First-principles data

We ran r²SCAN on InB₅O₈(OH)₂ in C2 and found that its centre of the most intense infrared absorption band is 2085 1/cm, its intensity of the strongest infrared line is 4345 km/mol, its total IR intensity is 25478 km/mol and its wavenumber of the highest-lying longitudinal polar phonon is 2245 1/cm.
When Na₂PbPa₂O₇ in Imm2 is calculated with r2SCAN shifted to the HSE06 gap, the refractive index n (λ → ∞) is 1.97, the ε_inf is 3.88, the index of refraction n for 589 nm light is 2.02, the double refraction at long wavelengths is 0.052, the refractive-index anisotropy at 589 nm is 0.052 and the Abbe number is 30.
We ran RS-DDH on CaBiAsO₆ in P312 (+1% biaxial strain in the (11-20) plane) and found that its computed lowest direct bandgap is 4.110 eV.
We ran r²SCAN on Y₂NiPd₃Al₄ in P-4m2 and found that its shortest Ni–Al distance is 2.43 angstrom, its shortest Pd–Al distance is 2.43 angstrom and its shortest Y–Ni distance is 3.21 angstrom.